{"formula": "ThAuCsSe₃", "sg": "Cmcm", "xc": "r²SCAN+rVV10", "energy above the hull (EAH) [meV atom⁻¹]": 0.0, "E_coh per atom [eV per atom]": 4.67, "crystal density [g/cm³]": 7.21, "ΔHf (incl. SOC) [eV per atom]": -1.491}
{"formula": "(1 1 1̄)-oriented Au₂Ca₅ surface", "sg": "C2/c", "xc": "r²SCAN+rVV10", "work function Φ [eV]": 2.90}